Simulation summary

Hg2TaBr5 (I4mm, No. 107) was studied in r²SCAN + spin-orbit coupling, where its E_g (r2SCAN+SOC) equals 0.00 eV.

Within r²SCAN + spin-orbit coupling, KAgPS3 (C2/m, No. 12) is found to have an E_g (r2SCAN+SOC) of 1.90 eV.

Within r²SCAN + spin-orbit coupling, C19H11NO3 (P-1, No. 2) is found to have an E_g (r2SCAN+SOC) of 2.22 eV.

Within r²SCAN + spin-orbit coupling, LaZrTa3O11 (C2) is found to have an E_g (r2SCAN+SOC) of 3.75 eV.

Sr2GeO4 (I4/mmm, No. 139) was studied in r²SCAN + spin-orbit coupling, where its E_g (r2SCAN+SOC) equals 3.54 eV.

Hf2Ni2GaSb (I-42d) was studied in r²SCAN + spin-orbit coupling, where its E_g (r2SCAN+SOC) equals 0.51 eV.

Within r²SCAN + spin-orbit coupling, BaTeO4 (Pbcn, No. 60) is found to have an E_g (r2SCAN+SOC) of 3.10 eV.

Within r²SCAN + spin-orbit coupling, BaLaSb2Te6 (P21/c, No. 14) is found to have an E_g (r2SCAN+SOC) of 0.18 eV.

Within r²SCAN + spin-orbit coupling, Pb2PoI2 (R-3m, No. 166) is found to have an E_g (r2SCAN+SOC) of 0.44 eV.

Within r²SCAN + spin-orbit coupling, Cs2LiYF6 (Fm-3m, No. 225) is found to have an E_g (r2SCAN+SOC) of 8.44 eV.

Within r²SCAN + spin-orbit coupling, LiVN2 (I-42d, No. 122) is found to have an E_g (r2SCAN+SOC) of 1.64 eV.